DFT results

Within r²SCAN+U, La15AgCu16O48 [I4/mmm] is found to have a maximum magnetic moment on an individual atom of 0.79 μ_B, a magnetization of 0.00 T and a min(E_non-FM) − EFM of -158 meV per magnetic atom.
Bi₂CuSbO₆ [P2₁/c] was studied in DFT (r2SCAN), where its Bader volume averaged over Bi sites equals 17.7 Å³, its Bader volume averaged over Cu sites equals 13.8 Å³, its Bader volume averaged over Sb sites equals 9.0 Å³ and its Bader volume averaged over O sites equals 13.1 Å³.